Fe2O5P (space group No. 109), transition: Néel by HSE06 fit to orders -> T_N^MF (HSE06, energy mapping) 1068 K, HSE06 Weiss constant from a fit to ordered spin states 697 K, width of the magnon spectrum from mapping HSE06 energies of magnetic orders onto a spin model 283 meV, magnon velocity from HSE06 energy mapping 10.1 km/s